DFT results

LiZr(CO$_{3}$)(PO$_{4}$) (space group P2$_{1}$) | DFT-r2SCAN | effective electron mass in the b direction 2.5 m₀ | electron effective mass along [100] 6.2 m₀
CaBi$_{2}$InO$_{6}$ (space group R3) | DFT-r2SCAN | in-plane (ab) electron effective mass 2.1 m₀ | electron effective mass m$_{e}$* along the c direction 1.6 m₀
NaTlB2Cl8 (space group R-3) | r2SCAN+rVV10 | in-plane (ab) electron effective mass 1.6 m₀ | electron effective mass m$_{e}$* along the c direction 10 m₀
Rb2NaIrCl6 (space group P-3m1) | r2SCAN+rVV10 | in-plane (ab) electron effective mass 0.96 m₀ | electron effective mass m$_{e}$* along the c direction 10 m₀
C6H18CoHgN4S5Sb2 (space group P-1) | r2SCAN+rVV10 | m$_{e}$* at 9° from [1$\bar{1}$0] 20 m₀ | m$_{e}$* at 11° from [110] 44 m₀
BaCuIrO6 (space group C2) | DFT-r2SCAN | electron effective mass m$_{e}$* at 3° from a 5.2 m₀ | effective electron mass in the b direction 7.5 m₀ | electron effective mass in a direction tilted 3 degrees from the perpendicular to the ab plane 10 m₀
KPmO$_{2}$ (space group R$\bar{3}$m) | DFT-r2SCAN | in-plane (ab) electron effective mass 0.70 m₀ | electron effective mass m$_{e}$* along the c direction 0.69 m₀
Na$_{2}$MgCuH$_{5}$ (space group Cmc2$_{1}$) | DFT-r2SCAN | electron effective mass along [100] 0.74 m₀ | effective electron mass in the b direction 2.9 m₀ | electron effective mass m$_{e}$* along the c direction 6.3 m₀
LaPuCd$_{2}$As$_{2}$O$_{2}$ (space group P4mm) | DFT-r2SCAN | in-plane (ab) electron effective mass 25 m₀
K$_{2}$PaU$_{2}$Se$_{6}$ (space group C2/m) | r2SCAN+rVV10 | effective electron mass in the b direction 0.60 m₀ | electron effective mass m$_{e}$* at 4° from a 0.66 m₀ | electron effective mass in a direction tilted 4 degrees from the perpendicular to the ab plane 1.2 m₀
Ac$_{3}$PdO$_{6}$ (space group P$\bar{1}$) | DFT-r2SCAN | m$_{e}$* at 7° from [110] 5.7 m₀ | m$_{e}$* at 26° from [1$\bar{1}$0] 7.0 m₀
Na$_{2}$TlGdO$_{4}$ (space group Fmmm) | DFT-r2SCAN | electron effective mass along [100] 0.34 m₀ | effective electron mass in the b direction 0.37 m₀ | electron effective mass m$_{e}$* along the c direction 0.44 m₀
AgMgF3 (space group R-3c) | DFT-r2SCAN | in-plane (ab) electron effective mass 0.48 m₀ | electron effective mass m$_{e}$* along the c direction 0.51 m₀
Na$_{2}$CaGe (space group Pmmn) | DFT-r2SCAN | electron effective mass along [100] 0.080 m₀ | effective electron mass in the b direction 0.093 m₀ | electron effective mass m$_{e}$* along the c direction 0.48 m₀
Sr2VO4 (space group P21/c) | r2SCAN+U | effective electron mass in the b direction 7.9 m₀
SrGa$_{2}$SiO$_{6}$ (space group C2/c) | DFT-r2SCAN | m$_{e}$* at 3° from c 0.38 m₀ | electron effective mass perpendicular to that direction 0.48 m₀